cubic intermetallic TaCo4Cu in F-43m was studied in DFT-PBEsol, where its unit cell volume (24 atoms) equals 276.0 Å³.
monoclinic GeSi3Ta2Zr2 in Pm was studied in MACE-MPA-0 (machine-learned potential) (remark: doubtful: it relaxed to a cell whose proportions differ from the given one's by over 8%), where its unit cell volume equals 138.6 Å³ and its number of formula units Z equals 1.
trigonal Al4In2P3Sb3 in P3m1 was studied in hybrid DFT (HSE06), where its unit cell volume equals 317.0 Å³ and its number of formula units Z equals 1.
Within BEEF-vdW, trigonal S6Se4Sn4Ta in P3m1 is found to have a unit cell volume of 392.0 Å³ and a number of atoms in the cell of 15.
hexagonal intermetallic Mg4IrPtIn2 in P-6m2 was studied in DFT (r2SCAN), where its unit cell volume (Z = 1) equals 155.1 Å³.
orthorhombic titanium tin oxide (TiSnO4) in Pnc2 was studied in DFT-PBE, where its unit cell volume (12 atoms) equals 138.1 Å³.
tetragonal rubidium lithium hydride (RbLi2H3) in I4/mmm was studied in r2SCAN+D3(BJ), where its unit cell volume equals 153.5 Å³ and its number of formula units Z equals 2.
trigonal intermetallic RuAl5 in P-3m1 was studied in WC, where its unit cell volume (Z = 1) equals 93.26 Å³.
Within r2SCAN+rVV10, triclinic I2NiSe6 in P-1 is found to have a unit cell volume (Z = 1) of 249.6 Å³ and a volume per atom of 27.73 Å³.
monoclinic calcium titanium tin oxide (Ca2Ti2SnO8) in C2/m was studied in r2SCAN+rVV10, where its unit cell volume (Z = 2) equals 332.1 Å³ and its volume per atom equals 12.77 Å³.
Within DFT (LDA), pyrite-type N2Pt is found to have a unit cell volume (12 atoms) of 107.2 Å³.
AgBiCl6Cs2 double perovskite was studied in r2SCAN0, where its unit cell volume equals 1261 Å³ and its number of atoms in the cell equals 40.
Within DFT-PBEsol, orthorhombic niobium zirconium oxide (Nb3ZrO8) in Pmm2 is found to have a unit cell volume of 125.2 Å³, a number of formula units Z of 1 and a volume per atom of 10.43 Å³.
Within DFT (r2SCAN), LiZnAlF6 in P2 is found to have a unit cell volume of 178.7 Å³ and a number of atoms in the cell of 18.
rhombohedral yttrium indium selenide (YInSe3) in R3m was studied in r2SCAN+rVV10, where its unit cell volume (hexagonal axes) equals 429.1 Å³ and its number of formula units Z equals 3.
Within r2SCAN+rVV10, Th2Se3S in P-62m is found to have a unit cell volume (18 atoms) of 438.8 Å³.